When Ca5Cu2Sn5 (Immm) is calculated with DFT-r2SCAN, the reflectivity at 450 nm is 52 %, the reflectivity at 550 nm is 47 %, the reflectivity at 633 nm is 44 % and the reflectivity at 650 nm is 44 %. We ran r2SCAN+rVV10 on orthorhombic AgSb$_{2}$Te$_{3}$ (Immm) and found that its reflectivity at 450 nm is 78 %, its reflectivity at 550 nm is 79 %, its reflectivity at 633 nm is 78 % and its reflectivity at 650 nm is 77 %. When tetragonal Co-Ag-Zn compound CoAgZn$_{6}$ (P4/mmm) is calculated with DFT-r2SCAN, the reflectivity at 450 nm is 66 %, the reflectivity at 550 nm is 67 %, the reflectivity at 633 nm is 67 % and the reflectivity at 650 nm is 67 %. We ran DFT-r2SCAN on hexagonal Sc-Pd-In compound Sc$_{3}$Pd$_{2}$In$_{3}$ (P-62m) and found that its reflectivity at 450 nm is 46 %, its reflectivity at 550 nm is 55 %, its reflectivity at 633 nm is 59 % and its reflectivity at 650 nm is 59 %. When Sr2Pd4AsP3 (P-4m2) is calculated with DFT-r2SCAN, the reflectivity at 450 nm is 31 %, the reflectivity at 550 nm is 59 %, the reflectivity at 633 nm is 63 % and the reflectivity at 650 nm is 65 %. When cubic Ti-Pd-Cu-Zn compound TiPdCuZn (F-43m) is calculated with DFT-r2SCAN, the reflectivity at 450 nm is 36 %, the reflectivity at 550 nm is 44 %, the reflectivity at 633 nm is 50 % and the reflectivity at 650 nm is 51 %. We ran r2SCAN+rVV10 on rhombohedral strontium calcium nitride (SrCaN) (R3m) and found that its reflectivity at 450 nm is 24 %, its reflectivity at 550 nm is 21 %, its reflectivity at 633 nm is 21 % and its reflectivity at 650 nm is 20 %. We ran DFT-r2SCAN on orthorhombic Na$_{4}$Zn$_{2}$GeSi (Amm2) and found that its reflectivity at 450 nm is 52 %, its reflectivity at 550 nm is 52 %, its reflectivity at 633 nm is 46 % and its reflectivity at 650 nm is 45 %. We ran DFT-r2SCAN on tetragonal Ta-Mo-Au compound Ta$_{3}$Mo$_{2}$Au (P4/mmm) and found that its reflectivity at 450 nm is 54 %, its reflectivity at 550 nm is 58 %, its reflectivity at 633 nm is 59 % and its reflectivity at 650 nm is 59 %. When Ca4Ga2Ge5 (P2/m) is calculated with DFT-r2SCAN, the reflectivity at 450 nm is 51 %, the reflectivity at 550 nm is 50 %, the reflectivity at 633 nm is 44 % and the reflectivity at 650 nm is 43 %. When orthorhombic Sc$_{2}$AsSe (Pmmn) is calculated with DFT-r2SCAN, the reflectivity at 450 nm is 32 %, the reflectivity at 550 nm is 28 %, the reflectivity at 633 nm is 25 % and the reflectivity at 650 nm is 24 %. When orthorhombic zirconium nickel silicide (Zr$_{3}$Ni$_{2}$Si$_{3}$) (Cmcm) is calculated with DFT-r2SCAN, the reflectivity at 450 nm is 46 %, the reflectivity at 550 nm is 49 %, the reflectivity at 633 nm is 49 % and the reflectivity at 650 nm is 49 %. When B2CaIrRu (#119) is calculated with DFT-r2SCAN, the reflectivity at 450 nm is 31 %, the reflectivity at 550 nm is 36 %, the reflectivity at 633 nm is 35 % and the reflectivity at 650 nm is 34 %. When rhombohedral Ga-Bi compound Ga$_{3}$Bi$_{2}$ (R-3c) is calculated with r2SCAN+rVV10, the reflectivity at 450 nm is 66 %, the reflectivity at 550 nm is 68 %, the reflectivity at 633 nm is 66 % and the reflectivity at 650 nm is 66 %. When rhombohedral yttrium scandium sulfide (Y$_{3}$Sc$_{5}$S$_{8}$) (R-3m) is calculated with DFT-r2SCAN, the reflectivity at 450 nm is 29 %, the reflectivity at 550 nm is 68 %, the reflectivity at 633 nm is 82 % and the reflectivity at 650 nm is 84 %. We ran DFT-r2SCAN on tetragonal La-Mg-Ag compound LaMg$_{8}$Ag$_{4}$ (I4/mmm) and found that its reflectivity at 450 nm is 58 %, its reflectivity at 550 nm is 71 %, its reflectivity at 633 nm is 70 % and its reflectivity at 650 nm is 70 %.